DFT results

Fe3Co2 in P4/mmm by r²SCAN -> volume of the conventional unit cell (Z = 2) 114.5 Å³
NZr in P6₃/mmc, hexagonal by CHGNet 0.3.0 (machine-learned potential) -> unit-cell volume (Z = 2) 48.91 Å³, volume per atom 12.23 Å³
SrAgIn2Ge in I4mm by r²SCAN -> conventional cell volume 248.6 Å³, number of formula units Z 2, volume per atom 24.86 Å³
AgCu₅I₆ in Pm, monoclinic by GFN1-xTB (tight binding) -> cell volume 367.6 Å³, number of atoms in the cell 12, volume per atom 30.64 Å³
Al₄GaN₂P₃ in I4̄m2, tetragonal by SG4 -> unit cell volume (Z = 2) 310.8 Å³
Al₃As₂In₂P₃ in R3m, rhombohedral by PET-MAD-S 1.6 (machine-learned potential) -> cell volume (hexagonal axes, 30 atoms) 705.4 Å³
In₂N₄ScW₂ in R3̄m, rhombohedral by r²SCAN+rVV10 -> cell volume (hexagonal axes) 349.9 Å³, number of atoms in the cell 27
Ge₂SiSn in P4̄m2, tetragonal by GFN1-xTB (tight binding) -> volume of the conventional unit cell 100.9 Å³, number of formula units Z 1
BiInTe in P3m1, trigonal by GGA-PBEsol -> unit cell volume 368.7 Å³, number of formula units Z 4
Cu₃MoNi₃Ru in Pmm2, orthorhombic by SevenNet-0 (machine-learned potential) -> volume of the unit cell 98.42 Å³, number of formula units Z 1
Hg₄Se₃Te in Amm2, orthorhombic by BEEF-vdW -> unit cell volume 536.3 Å³, number of formula units Z 2
As₄Ga₃In₃Sb₂ in P3m1, trigonal by BLYP -> unit-cell volume (Z = 1) 374.3 Å³, volume per atom 31.19 Å³
Al₅As₃O₃ in Pmm2, orthorhombic by SevenNet-0 (machine-learned potential) -> unit-cell volume 219.9 Å³, number of atoms in the cell 11
Al₂MoTi₂ in Amm2, orthorhombic by GGA-PBEsol -> unit cell volume (10 atoms) 156.1 Å³
trigonal Se in P3221 by PET-OMAD-S+D3(BJ) (machine-learned potential) -> unit cell volume (3 atoms) 67.31 Å³, volume per atom 22.44 Å³
MgSeTeZn in Cc, monoclinic by r²SCAN -> unit cell volume 442.1 Å³, number of atoms in the cell 16
Ge₄O₁₄Pb₃SnZn in C2, monoclinic by r²SCAN -> cell volume 652.7 Å³, number of atoms in the cell 46
Br₆K₅Rb in Cm, monoclinic by PET-OMAD-S+D3(BJ) (machine-learned potential) -> unit cell volume 809.5 Å³, number of atoms in the cell 24
perovskite MnO₃V in Pnma, orthorhombic by r²SCAN -> unit-cell volume (20 atoms) 196.2 Å³
ReSn2S3Se3 in P3m1 by rev-vdW-DF2 -> conventional cell volume 205.4 Å³, number of atoms in the cell 9, volume per atom 22.82 Å³
Br₆Ge₂Sr in R3, rhombohedral by vdW-DF-cx -> cell volume (hexagonal axes) 884.0 Å³, number of atoms in the cell 27
IrO₆Ru₂ in P3̄m1, trigonal by SevenNet-l3i5 (machine-learned potential) -> unit-cell volume 86.81 Å³, number of formula units Z 1
BaPd₂Zn₂ in Fmmm, orthorhombic by SOGGA11 -> cell volume 448.5 Å³, number of formula units Z 4
Cu₈MnNb₄O₃₂Sr₈Y₃ in P1, triclinic by r²SCAN+U -> unit cell volume 689.4 Å³, number of atoms in the cell 56